Formula  Symmetry  Method  Result
tantalum vanadium nitride (Ta2VN3)  R32  PET-MAD-S 1.6 (machine-learned potential)  unit cell volume (hexagonal axes) 183.0 Å³; number of formula units Z 3; volume per atom 10.17 Å³
Nb2WSiGe  Pmc2_1  hybrid DFT (HSE06)  unit-cell volume 155.7 Å³; number of formula units Z 2
Sc2Au17 intermetallic  R-3m  DFT (r2SCAN)  volume of the unit cell (hexagonal axes, Z = 3) 1105 Å³; volume per atom 19.39 Å³
Ga3AsSb2  Imm2  DFT (LDA)  unit-cell volume 310.2 Å³; number of formula units Z 2
Nb2O5 (niobium pentoxide)  Pmmn  optB88-vdW  unit cell volume 201.2 Å³; number of formula units Z 2; volume per atom 14.37 Å³
ordered Sc0.5Ga0.5N  Cm  PET-OMAD-S (machine-learned potential)  cell volume V 197.6 Å³; number of atoms in the cell 16
SrRuN  P42/mmc  r²SCAN+rVV10  unit cell volume 109.0 Å³; number of formula units Z 2
CuAu-ordered InGaSb2  -  DFT-PBEsol  volume of the conventional unit cell 126.2 Å³; number of formula units Z 1